| Crystal | Space group | Method | Result |
|---|---|---|---|
| Ba2NiCu3Si2 | P3m1 | PBEsol | unit-cell volume (Z = 1) 162.0 Å³ |
| Ti₃HfO₈ | C222, #21 | SevenNet-0+D3(BJ) (machine-learned potential) | unit cell volume 292.0 Å³; number of formula units Z 2; volume per atom 12.17 Å³ |
| InAu₃Ca₃ | Pnma, #62 | PBEsol | volume of the unit cell 664.4 Å³; number of atoms in the cell 28; volume per atom 23.73 Å³ |
| CoSb2-type IrN₂ | - | LDA | volume of the conventional unit cell 106.7 Å³; number of formula units Z 4; volume per atom 8.888 Å³ |
| TaMnRuGa | F-43m | PET-OMat-S (machine-learned potential) | conventional cell volume 228.0 Å³; number of formula units Z 4 |
| 3R-AlCuO₂ | - | rigid-ion Morse (force field) | unit-cell volume (hexagonal axes, Z = 3) 118.1 Å³ |
| Ni₅F₁₂ | P312, #149 | r²SCAN+U | volume of the conventional unit cell (Z = 1) 183.4 Å³ |
| zinc blende ZnO | - | PBEsol | conventional cell volume 94.36 Å³; number of atoms in the cell 8 |
| AuLi₂N₃ | R3̄m, #166 | r2SCAN | unit cell volume (hexagonal axes) 396.0 Å³; number of atoms in the cell 36; volume per atom 11.00 Å³ |
| CuPtF6 | R-3 | SevenNet-l3i5 (machine-learned potential) | conventional cell volume (hexagonal axes) 306.5 Å³; number of atoms in the cell 24 |
| Y4MgZnAl2 | R-3m | r2SCAN | conventional cell volume (hexagonal axes) 576.7 Å³; number of formula units Z 3 |
| TaSi₂CGe₂ | P3m1, #156 | PET-OMat-S (machine-learned potential) | conventional cell volume (Z = 2) 217.0 Å³ |
| GaHgZnV | I4/mmm, #139 | PBEsol | unit cell volume (32 atoms) 492.8 Å³ |
| HgCd₄SeTe₄ | Cm, #8 | Stillinger-Weber (force field) | volume of the conventional unit cell 652.0 Å³; number of formula units Z 2 |
| ScAgBaSe₃ | Cmcm, #63 | r2SCAN | unit cell volume 614.2 Å³; number of atoms in the cell 24; volume per atom 25.59 Å³ |
| MoCu₂Se₄ | P4̄2m, #111 | rev-vdW-DF2 | conventional cell volume (7 atoms) 165.5 Å³ |
| ZnAg₂BaGe | Imm2, #44 | PBEsol | volume of the unit cell (Z = 2) 223.8 Å³ |
| Sc₂SeTe₂ | R3̄m, #166 | vdW-DF-cx | cell volume (hexagonal axes, Z = 3) 405.6 Å³; volume per atom 27.04 Å³ |
| InPdY | P6̄2m, #189 | r2SCAN | unit cell volume (Z = 3) 195.8 Å³ |
| Ta3Ti3In2 | I4mm | r2SCAN | unit cell volume (Z = 2) 294.4 Å³ |
| Bi₃O₄ | C2/c, #15 | r²SCAN+rVV10 | cell volume (Z = 20) 2533 Å³ |
| In2AsSb | P-4m2 | vdW-DF-cx | conventional cell volume (4 atoms) 128.5 Å³ |
| Ni₅Ti | F4̄3m, #216 | HSE06 | unit-cell volume 273.0 Å³; number of atoms in the cell 24 |
| NbHf₂TiO₈ | C222, #21 | MACE-MPA-0 (machine-learned potential) | unit cell volume (Z = 2) 323.7 Å³; volume per atom 13.49 Å³ |